CoV [Pm-3m], ε_[110] = -1%, uniaxial
functional: PBEsol+DMFT
linear specific heat coefficient γ: 24.62 mJ/(mol K²)